First-principles data

With PET-MAD-S 1.6+D3(BJ) (machine-learned potential), we obtain for InAl$_{3}$As$_{3}$Bi in Cm, #8 a unit cell volume (Z = 2) of 417.1 Å³.

Calculations on VF4 in P21/c with r²SCAN yield a unit cell volume of 127.6 Å³ and a number of formula units Z of 2.

With MACE-MPA-0 (machine-learned potential), we obtain for Cs$_{2}$BaO$_{2}$ in P$\bar{1}$, #2 a unit cell volume of 649.4 Å³, a number of atoms in the cell of 20 and a volume per atom of 32.47 Å³.

Calculations on Ba(O2)4 in I4/m with r²SCAN yield a unit cell volume of 299.3 Å³ and a number of atoms in the cell of 18.

Calculations on CoCuAl$_{2}$ in Pmn2$_{1}$, #31 with PBEsol yield a unit cell volume (8 atoms) of 97.36 Å³.

Calculations on CsLa$_{2}$CuTeSe$_{3}$ in Cmcm, #63 with r2SCAN+rVV10 yield a unit cell volume of 1009 Å³ and a number of atoms in the cell of 32.

Calculations on beta-tin(II) telluride with r²SCAN yield a unit cell volume (8 atoms) of 258.5 Å³.

Calculations on RuIr$_{2}$ in Amm2, #38 with PET-OMat-S (machine-learned potential) yield a unit cell volume (Z = 4) of 171.4 Å³ and a volume per atom of 14.28 Å³.

Calculations on In$_{2}$Al$_{2}$Ga$_{4}$As$_{5}$N$_{3}$ in Pm, #6 with PET-MAD-S 1.6 (machine-learned potential) yield a unit cell volume of 301.6 Å³ and a number of atoms in the cell of 16.

Calculations on SrRhBi in Pnma, #62 with r2SCAN+rVV10 yield a unit cell volume (12 atoms) of 297.0 Å³.

Calculations on TaNbN$_{2}$ in Amm2, #38 with r²SCAN yield a unit cell volume of 255.1 Å³, a number of formula units Z of 6 and a volume per atom of 10.63 Å³.

Calculations on In$_{3}$AlSb$_{3}$As in Cm, #8 with HSE06 yield a unit cell volume of 507.9 Å³ and a number of formula units Z of 2.

Calculations on diamond cubic tin with PBE yield a unit cell volume (8 atoms) of 292.2 Å³.

With HSE06, we obtain for BaSrAlTaO$_{6}$ in F$\bar{4}$3m, #216 a unit cell volume (40 atoms) of 488.0 Å³.

With r²SCAN, we obtain for Zn4TeSSe2 in #8 a unit cell volume of 745.3 Å³ and a number of formula units Z of 4.

With MACE-MPA-0 (machine-learned potential), we obtain for BaScPdCd in R3m, #160 a unit cell volume (hexagonal axes, Z = 3) of 359.7 Å³.